First-principles data

Q: What does DFT-PBEsol give for orthorhombic intermetallic V2Ru2PtAu3 [Fmmm, orthorhombic] (remark: another spin order may be lower)?
A: The total spin moment is 1.51 μB per formula unit.

Task: estimate the DFT (r2SCAN) result for trigonal Sn4Ge2SbAs3 [P3m1, trigonal].
Answer: total spin moment 0.00 μB per formula unit

Q: What does DFT-PBEsol give for cubic intermetallic PtCo3 [Pm-3m, cubic]?
A: The total spin moment is 5.54 μB per formula unit.

Q: What does DFT (r2SCAN) give for cubic intermetallic WIrGa [F-43m, cubic]?
A: The total spin moment is 0.00 μB per formula unit.

Task: estimate the DFT (r2SCAN) result for monoclinic intermetallic Ca2NiAg [C2/m, monoclinic] (remark: the magnetic order is undecided).
Answer: total spin moment 0.11 μB per formula unit

Task: estimate the DFT (r2SCAN) result for hexagonal plutonium bromide (PuBr3) [P6_3/m, hexagonal] (remark: another spin order may be lower).
Answer: total spin moment 5.0 μB per formula unit

Q: What does DFT (r2SCAN) give for orthorhombic intermetallic MnNiAl12 [Amm2, orthorhombic]?
A: The total spin moment is 0.00 μB per formula unit.

Q: What does DFT (r2SCAN) give for tetragonal intermetallic Rh6CuNiAl4 [I4/mmm, tetragonal] (remark: another spin order may be lower)?
A: The total spin moment is 1.83 μB per formula unit.